Calculated properties

P4/mmm TiAl(101) on I4/mcm CuAl2(110) | r2SCAN+rVV10 | work of interfacial separation 3.10 J/m^2 | shortest nearest-neighbor distance across the interface 2.57 Å | work function of TiAl minus that of CuAl₂ -0.05 eV
P63/mmc Mg(10-11) on P-4m2 AlInAs2(100) [zincblende (110)] | r2SCAN+rVV10 (remark: this method failed a lab check: work of separation) | work of interfacial separation 1.20 J/m^2
Pbcn Mo2C(010) on P42/mnm TaO2(100) | r2SCAN+rVV10 | work of interfacial separation 2.81 J/m^2 | shortest nearest-neighbor distance across the interface 2.01 Å
Pm-3m RbCaF3(100) on R-3m BaSiF6(10-10) | r2SCAN+rVV10 | work of interfacial separation 0.449 J/m^2 | shortest nearest-neighbor distance across the interface 2.22 Å | dipole potential step across the interface -1.53 eV
PrMg(110) (Pm3̄m)/P(010) (Cmce) junction | r2SCAN+rVV10 (remark: this method failed a lab check: work of separation) | work of interfacial separation 1.43 J/m^2
DyH₂(110) (Fm3̄m)/GaN(112̄0) (P6₃mc) junction, lattice match 3 | r2SCAN+rVV10 (remark: this method failed a lab check: work of separation) | work of interfacial separation 1.59 J/m^2
TaSi₂(0001) (P6₄22)/Y₂SiO₅(111̄) (C2/c) junction | r2SCAN+rVV10 (remark: this method failed a lab check: work of separation) | work of interfacial separation 1.32 J/m^2
Au(111) (Fm3̄m)/CaWO₄(112) (I4₁/a) junction | r2SCAN+rVV10 (remark: this method failed a lab check: work of separation) | work of interfacial separation 0.491 J/m^2
BaAgP(101̄0) (P6₃/mmc)/CdTe(100) (F4̄3m) junction | r2SCAN+rVV10 | work of interfacial separation 0.77 J/m^2 | shortest nearest-neighbor distance across the interface 2.59 Å | dipole potential step across the interface -0.36 eV
Ag₂BaGeS₄(100) (I4̄2m)/GaAs(111)B (F4̄3m) junction | r2SCAN+rVV10 | work of interfacial separation 0.524 J/m^2 | shortest nearest-neighbor distance across the interface 2.32 Å | dipole potential step across the interface 0.279 eV
Ir(111)/ZrO₂(1̄11) (baddeleyite type) | r2SCAN+rVV10 (remark: this method failed a lab check: a work of adhesion's change between two substrates) | work of separation (WoS) 1.45 J/m^2 | Wad (capped at 2γ_metal) 1.45 J/m^2 | wetting angle θ 120 °
C(0001) (P6₃/mmc)/BaNiF₆(112̄0) (R3̄m) junction | r2SCAN+rVV10 (remark: this method failed a lab check: work of separation) | work of interfacial separation 0.375 J/m^2
PrOBr(001) (P4/nmm)/Cu₃TaTe₄(100) (P4̄3m) junction | r2SCAN+rVV10 | work of interfacial separation 0.51 J/m^2 | shortest nearest-neighbor distance across the interface 2.52 Å | dipole potential step across the interface 0.23 eV
Ti₂C(111) (Fd3̄m)/CaAl₄O₇(100) (C2/c) junction | r2SCAN+rVV10 (remark: this method failed a lab check: work of separation) | work of interfacial separation 2.40 J/m^2
YPt₃(100) (Pm3̄m)/V₂Se₉(110) (C2/c) junction | r2SCAN+rVV10 (remark: this method failed a lab check: work of separation) | work of interfacial separation 2.15 J/m^2
RuO₂(100) (P4₂/mnm)/KNdS₂(101̄4) (R3̄m) junction | r2SCAN+rVV10 (remark: this method failed a lab check: work of separation) | work of interfacial separation 0.983 J/m^2